Calculated properties

At the r2SCAN level, In₃Se₂ (space group #166) shows a unit cell volume (hexagonal axes, Z = 3) of 426.9 Å³ and a volume per atom of 28.46 Å³.
According to TM, RaSrPd₂O₆ (space group #156) has a unit cell volume of 147.3 Å³ and a number of atoms in the cell of 10.
According to PBEsol, Zn₂SSe (space group #8) has a unit cell volume of 332.8 Å³ and a number of formula units Z of 4.
At the rVV10 level, ZrTi₃Se₈ (space group #166) shows a unit cell volume (hexagonal axes, 36 atoms) of 867.1 Å³.
According to r2SCAN+D3(BJ), Hf3STe3Se2 (space group P1) has a unit cell volume of 252.6 Å³ and a number of atoms in the cell of 9.
At the r2SCAN level, SrCuGe3 (space group I4mm) shows a unit cell volume (Z = 2) of 199.4 Å³.
At the PBEsol level, Hf3Cu (space group Pm-3m) shows a unit cell volume of 74.46 Å³ and a number of atoms in the cell of 4.
According to HSE06, K₂ZnSiS₄ (space group #82) has a unit cell volume of 398.2 Å³, a number of formula units Z of 2 and a volume per atom of 24.89 Å³.
At the PET-MAD-S 1.6+D3(BJ) (machine-learned potential) level, In2GaAl2As5 (space group Imm2) shows a unit cell volume of 492.1 Å³, a number of formula units Z of 2 and a volume per atom of 24.61 Å³.
According to PBEsol, Ga2AlSb3 (space group Pmm2) has a unit cell volume (Z = 2) of 345.0 Å³.
At the r2SCAN+SOC level, YTa₃Al₈ (space group #160) shows a unit cell volume (hexagonal axes) of 598.4 Å³ and a number of formula units Z of 3.
According to PBEsol, HfTe4 (space group P4/mcc) has a unit cell volume of 300.3 Å³, a number of formula units Z of 2 and a volume per atom of 30.03 Å³.
According to MACE-MPA-0 (machine-learned potential), IrAl (space group R-3m) has a unit cell volume (hexagonal axes, 6 atoms) of 81.79 Å³ and a volume per atom of 13.63 Å³.
According to r2SCAN, CsRbTe (space group #129) has a unit cell volume of 336.1 Å³ and a number of atoms in the cell of 6.
At the PBE level, trigonal barium silicide (space group #164) shows a unit cell volume of 77.12 Å³, a number of formula units Z of 1 and a volume per atom of 25.71 Å³.
According to MACE-MPA-0 (machine-learned potential), YPbPSe (space group #123) has a unit cell volume (4 atoms) of 104.9 Å³.
According to vdW-DF2, MgZn₃Se₂Te₂ (space group #156) has a unit cell volume of 238.5 Å³ and a number of formula units Z of 1.
According to r2SCAN+rVV10, Sm(NH₂SO₃)₃·2H₂O (space group #2) has a unit cell volume (56 atoms) of 551.0 Å³.
According to r2SCAN+rVV10, hexagonal La2O3 (space group P-3m1) has a unit cell volume (Z = 1) of 81.20 Å³ and a volume per atom of 16.24 Å³.
At the r2SCAN level, Ti₂CrSn₄ (space group #15) shows a unit cell volume (28 atoms) of 571.5 Å³.
According to PBE, Ta₂OsB₂ (space group #65) has a unit cell volume of 119.6 Å³, a number of formula units Z of 2 and a volume per atom of 11.96 Å³.
At the SevenNet-0 (machine-learned potential) level, anti-CdI2-type ditantalum carbide shows a unit cell volume (3 atoms) of 42.08 Å³.
According to r2SCAN, CuZn₁₀Ga₃Al₄TaV₅N₂₄ (space group #1) has a unit cell volume (Z = 1) of 546.2 Å³ and a volume per atom of 11.38 Å³.
According to MACE-MPA-0 (machine-learned potential), V₈CN (space group #123) has a unit cell volume of 124.5 Å³, a number of formula units Z of 1 and a volume per atom of 12.45 Å³.